Calculated properties

monoclinic Na2TiSe3 (sodium titanium selenide) (P2_1/m, monoclinic) was studied in r2SCAN meta-GGA, where its energy above hull equals 0.0 meV/atom, its cohesive energy equals 3.75 eV/atom and its density equals 4.07 g/cm³. MgTiWO6 (P-31c) was studied in r2SCAN meta-GGA, where its energy above hull equals 83 meV/atom, its cohesive energy equals 6.29 eV/atom, its density equals 5.91 g/cm³ and its formation energy with spin-orbit coupling equals -2.790 eV/atom. Within r2SCAN+rVV10, C19H17N (P21) is found to have an energy above hull of 158 meV/atom, a cohesive energy of 5.17 eV/atom and a density of 1.27 g/cm³. LiCuPaTe3 (Cmcm) was studied in r2SCAN+rVV10, where its energy above hull equals 41 meV/atom, its cohesive energy equals 4.18 eV/atom, its density equals 6.79 g/cm³ and its formation energy with spin-orbit coupling equals -0.825 eV/atom. Within r2SCAN meta-GGA, orthorhombic Bi2MoO6 (bismuth molybdenum oxide) (Pbca, orthorhombic) is found to have an energy above hull of 56 meV/atom, a cohesive energy of 4.72 eV/atom, a density of 8.41 g/cm³ and a formation energy with spin-orbit coupling of -1.582 eV/atom. When Bi2MoO6 (koechlinite, Pca21) is measured, the density is 8.281 g/cm³ (X-ray density). Within r2SCAN+U, monoclinic Na2AgCeBr6 (sodium silver cerium bromide) (C2, monoclinic) is found to have an energy above hull of 25 meV/atom and a density of 4.10 g/cm³. Within r2SCAN+rVV10, rhombohedral Cs3Rb5H8 (cesium rubidium hydride) (R-3m, rhombohedral) is found to have an energy above hull of 8 meV/atom, a cohesive energy of 1.85 eV/atom and a density of 3.08 g/cm³. TlMgBr2Cl (P4/mmm) was studied in r2SCAN+rVV10, where its energy above hull equals 46 meV/atom, its cohesive energy equals 3.21 eV/atom, its density equals 5.17 g/cm³ and its formation energy with spin-orbit coupling equals -1.485 eV/atom. K3Bi3SnS8 (R-3m) was studied in r2SCAN+rVV10, where its energy above hull equals 12 meV/atom, its cohesive energy equals 3.42 eV/atom, its density equals 4.45 g/cm³ and its formation energy with spin-orbit coupling equals -0.782 eV/atom. orthorhombic Cs2ZnTiSe4 (cesium zinc titanium selenide) (Fddd, orthorhombic) was studied in r2SCAN+rVV10, where its energy above hull equals 0.0 meV/atom, its cohesive energy equals 3.74 eV/atom and its density equals 4.33 g/cm³. Within r2SCAN meta-GGA, monoclinic SrHfGeO5 (C2/c, monoclinic) is found to have an energy above hull of 0.0 meV/atom, a cohesive energy of 6.30 eV/atom, a density of 6.22 g/cm³ and a formation energy with spin-orbit coupling of -3.016 eV/atom. triclinic C15H13Cl3N4O3S (P-1, triclinic) was studied in r2SCAN+rVV10, where its energy above hull equals 308 meV/atom, its cohesive energy equals 4.83 eV/atom and its density equals 1.63 g/cm³.